At the r2SCAN meta-GGA level, Rh$_4$CaSr$_2$As$_3$ (P-4m2, no. 115) shows a computed bandgap energy of 0.00 eV.
According to DFT (PBEsol), Ba2ScTaO6 (P4/mmm) (-1.5% uniaxial strain along [001], other dimensions held) (remark: without LO-TO splitting) has an ω$_{max}$(Γ) of 790 cm-1.
At the r2SCAN meta-GGA level, AuPd$_4$Fe$_3$ (Pmma, no. 51) shows a Fermi-level DOS projected onto Fe 3d orbitals (per eV per Fe atom) of 0.74, a Fermi-level DOS projected onto Pd 4d orbitals (per eV per Pd atom) of 0.20 and a Fermi-level DOS projected onto Au 5d orbitals (per eV per Au atom) of 0.12.
At the WC level, PdCo$_5$ (P-3m1, no. 164) shows a total magnetic moment per atom of 1.45 Bohr magnetons per atom.
According to r2SCAN+rVV10, PbNaKS$_2$ (C2/m, no. 12) has a m*$_{DOS}$,h of 4.1 m0, a hole effective density of states (Nv) at 300 K of 2.1e+20 cm⁻³ and a splitting of the top two valence bands of 0.12 eV.
At the r2SCAN meta-GGA level, BiCuNpO6 (P-31c) shows a density-of-states mass of conduction electrons of 9.0 m0, an effective density of states for electrons at T = 300 K of 6.8e+20 cm⁻³, an energy difference from the first conduction band to the next with the same spin of 0.00 eV, an effective mass (holes) of 1.4 m0, a m*$_{DOS}$,h of 2.0 m0 and a hole effective density of states (Nv) at 300 K of 6.9e+19 cm⁻³.
At the r2SCAN meta-GGA level, Ag$_4$PtPd$_3$ (Immm, no. 71) shows an absorption cross section per particle volume (C$_{abs}$/V) for a small sphere immersed in water, 400 to 700 nm of 22 μm²/μm³ and an absorption cross section per particle volume (C$_{abs}$/V) for a small sphere immersed in water, 700 to 1350 nm of 4.8 μm²/μm³.
At the MACE-MPA-0 (machine-learned potential) level, RbH$_2$PO$_3$S (Cm, no. 8) shows a Hill-averaged shear modulus G$_H$ of 11.35 GPa, an isotropic Young's modulus in the Voigt–Reuss–Hill (VRH) scheme of 29.19 GPa, a VRH Poisson's ratio of 0.286, a longitudinal acoustic velocity (polycrystalline average) of 3.859 km/s, a S-wave velocity of the polycrystalline material of 2.114 km/s and a Θ$_D$ (elastic) of 277.2 K.
At the M05-2X level, GaInMnTe$_4$ (I-4, no. 82) (using the MgInGaTe$_4$ cell parameters) shows a computed bandgap energy of 3.85 eV.
According to r2SCAN shifted to the HSE06 gap + spin-orbit coupling, PbSO4 (Pnma) has a threshold energy for direct absorption of 1 per micrometer of 5.29 eV, a computed absorption onset relative to the band gap of 0.07 eV, a threshold energy for direct absorption of 10 per micrometer of 5.45 eV, a direct-transition absorption coefficient α(589 nm) of 0.00 per μm and an ideal solar cell efficiency for a 0.5 μm thick absorber with direct absorption only of 0.0 %.
At the r2SCAN+U level, FePO4 (Cmcm) (at 300 K) shows a κ$_L$ along a in a single 100 nm grain of 7.5 W/(m K), a lattice thermal conductivity κ$_L$ of an individual 100 nm crystallite along the b axis of 5.2 W/(m K) and an intragrain lattice thermal conductivity along c for a grain size of 100 nm of 5.2 W/(m K).
According to r2SCAN+U+rVV10, CrIn$_2$KCl$_6$ (P2$_1$/c, no. 14) has a hole effective mass along the c axis of 2.0 m0, a hole effective mass along the b axis of 2.8 m0 and a m$_h$* (⊥ bc plane) of 3.5 m0.
According to r2SCAN meta-GGA, Sc$_2$NiSiO$_6$ (R-3, no. 148) (remark: doubtful) has a m$_h$* (harmonic average over directions) of 4.191 m0.
According to r2SCAN with HSE06 band edges, Al on Mg's site in orthorhombic MgGeN2 (Pna21) (in the growth that favours it most) (remark: further charges may be stable) has a ΔE$_f$(q = +1) with the Fermi energy at the VBM of -1.59 eV and a ΔE$_f$(q = 0) with the Fermi energy at the VBM of 2.50 eV.
According to r2SCAN meta-GGA, Zn$_9$LaSr$_2$ (R-3m, no. 166) (remark: metallic, and in good metals electrons carry most of the heat) has a K/G of 2.63, a longitudinal sound velocity of 3.71 km/s, a transverse sound velocity of 1.86 km/s, an average sound speed v$_{avg}$ of 2.09 km/s, a T$_D$ of 229 K and a minimum phonon thermal conductivity of 0.56 W/(m K).
According to PET-OMat-S (machine-learned potential), cadmium cyanamide (R-3m, no. 166) has a lowest zone-centre optic mode frequency (negative when imaginary) of 177.6 cm-1.
According to r2SCAN+rVV10, I4/mmm Li2CN2(101) on P63/mmc CaIn2P2(0001) has a work of separation of 0.664 J m⁻², a minimum interfacial distance of 2.29 angstrom and an interface dipole Δ of -2.17 eV.
At the DFT-LDA level, RuTiGe (P6$_3$/mmc, no. 194) shows an atomic volume of 14.0 Å^3/atom.
According to r2SCAN meta-GGA, Zn$_4$La$_3$Si$_2$ (C2/m, no. 12) has an elastic constant C$_{44}$ of 49.6 GPa, an elastic constant C$_{55}$ of 27.3 GPa, an elastic constant C$_{66}$ of 55.3 GPa, an elastic constant C$_{15}$ of -13.2 GPa, an elastic constant C$_{25}$ of 8.7 GPa and an elastic constant C$_{35}$ of -10.3 GPa.
At the r2SCAN meta-GGA level, GaCoY (101) (Pnma, no. 62) (outermost layer Y, subsurface YGa) shows a workfunction of 3.09 eV.
At the r2SCAN+U level, MgCr$_3$S$_6$O$_{24}$ (P1, no. 1) shows an absolute difference between majority- and minority-spin VBM energies of 0.53 eV and an opposite-spin conduction band edge above the CBM of 2.81 eV.
According to r2SCAN meta-GGA, AlIn$_5$N$_6$ (Cmmm, no. 65) has a lowest zone-centre optic mode frequency (negative when imaginary) of -247.1 cm-1.
At the r2SCAN meta-GGA level, SnInTi$_6$ (Amm2, no. 38) shows a ΔE$_f$ of -0.26 eV per atom.
At the r2SCAN+rVV10 with HSE06 band edges level, iron platinum (001) (P4/mmm) on top of barium tungstate (001) (I4$_1$/a) (remark: this method failed a lab check: a barrier's change between two metals on one substrate) shows an n-type SBH of 1.02 eV and a p-type SBH of 5.19 eV.